DFT results

Crystal, Space group, Theory, Remark, Result
LiGaSn, "P63mc, hexagonal", DFT-r2SCAN, -, unit cell volume (12 atoms) 251.6 Å³
BaSrHgAs2, "P3m1, trigonal", DFT-PBE, -, unit cell volume 161.8 Å³; number of formula units Z 1; volume per atom 32.36 Å³
Sc2CO, "Pmmn, orthorhombic", DFT-r2SCAN, -, unit cell volume 95.68 Å³; number of atoms in the cell 8
chalcopyrite CuInTe2, -, MS2, -, unit cell volume (Z = 4) 473.1 Å³
hcp Sn, P63/mmc, BLYP, -, unit cell volume 63.80 Å³; number of atoms in the cell 2; volume per atom 31.90 Å³
BiSb3Se6, "P21/m, monoclinic", MACE-MPA-0 (machine-learned potential), -, unit cell volume 613.4 Å³; number of atoms in the cell 20; volume per atom 30.67 Å³
Al2Ni, "P-3m1, trigonal", EAM (force field), doubtful: it relaxed to a cell whose proportions differ from the given one's by over 8%, unit cell volume 44.54 Å³; number of atoms in the cell 3
α-quartz GeO2, P3121, revPBE+D3, -, unit cell volume 122.7 Å³; number of formula units Z 3
YMgAl, P-62m, LAK, -, unit cell volume (9 atoms) 212.2 Å³; volume per atom 23.58 Å³
V6SnSi, "Pm-3, cubic", MS-PBEl, -, unit cell volume (8 atoms) 112.0 Å³
BaPd2Sn, "Pmmn, orthorhombic", DFT-PBEsol, -, unit cell volume (Z = 2) 200.5 Å³; volume per atom 25.06 Å³
Be2Sn2PAs3, "C2, monoclinic", DFT-r2SCAN, -, unit cell volume (16 atoms) 345.9 Å³
Hf2ZrScNb4, "Cm, monoclinic", DFT-PBEsol, -, unit cell volume (48 atoms) 942.4 Å³
InTaO4, Cmcm, TPSS, -, unit cell volume (Z = 4) 367.0 Å³
TiCrSi4C6, "Pmm2, orthorhombic", MACE-MPA-0 (machine-learned potential), -, unit cell volume 131.4 Å³; number of formula units Z 1
Tl2SnS3, "C2/m, monoclinic", r²SCANh, -, unit cell volume (Z = 4) 679.2 Å³